Calculated properties

Q: What does HSE06 hybrid DFT give for BaZnSe₂ (P4₂/m)?
A: The unit cell volume is 285.6 Å³, the number of formula units Z is 2 and the volume per atom is 35.70 Å³.

Q: What does r2SCAN meta-GGA give for Ta₄NiAs (I422)?
A: The unit cell volume is 192.0 Å³ and the number of formula units Z is 2.

Task: estimate the r²SCANh result for Ba₃Fe₂O₆ (I4/mmm).
Answer: unit cell volume (Z = 2) 341.0 Å³

Task: estimate the MACE-MPA-0 (machine-learned potential) result for Ca₂B₂SiO₇ (P-42₁m).
Answer: unit cell volume 251.0 Å³ and number of formula units Z 2

Task: estimate the PET-OMAD-S (machine-learned potential) result for BaIBr (Pnma).
Answer: unit cell volume 431.1 Å³, number of atoms in the cell 12 and volume per atom 35.92 Å³

Q: What does AM05 give for Ti2Zn (P63/mmc)?
A: The unit cell volume is 93.39 Å³ and the number of atoms in the cell is 6.

Task: estimate the r2SCAN meta-GGA result for ScIn2N3 (P3m1).
Answer: unit cell volume (Z = 4) 362.4 Å³

Q: What does SevenNet-l3i5 (machine-learned potential) give for Ti₆Sn₂O (P-3m1)?
A: The unit cell volume (9 atoms) is 145.8 Å³ and the volume per atom is 16.20 Å³.

Q: What does MACE-MPA-0 (machine-learned potential) give for Hg₄SSeTe₂ (P2/m)?
A: The unit cell volume (8 atoms) is 211.4 Å³ and the volume per atom is 26.42 Å³.

Task: estimate the rev-vdW-DF2 result for LiZrNF₂ (P3m1).
Answer: unit cell volume (Z = 1) 60.00 Å³ and volume per atom 12.00 Å³

Task: estimate the PET-OMat-S (machine-learned potential) result for MoCrNi (Imma).
Answer: unit cell volume (Z = 4) 151.0 Å³

Task: estimate the PET-OMat-S (machine-learned potential) result for RuCoAl (I4mm).
Answer: unit cell volume 76.86 Å³ and number of atoms in the cell 6